compound	space group	method	result
BaLaO₂	P3̄m1	DFT-r2SCAN	cell volume 1780 Å³; number of formula units Z 20
Pb₂SnS₃	I4/mmm	MACE-MPA-0 (machine-learned potential)	unit cell volume 318.0 Å³; number of formula units Z 2; volume per atom 26.50 Å³
Mg₂CdNd	Fm3̄m	DFT-PBEsol	volume of the conventional unit cell 375.5 Å³; number of formula units Z 4; volume per atom 23.47 Å³
KNbN₂	P4₁2₁2	LAK	unit cell volume 301.0 Å³; number of atoms in the cell 16; volume per atom 18.81 Å³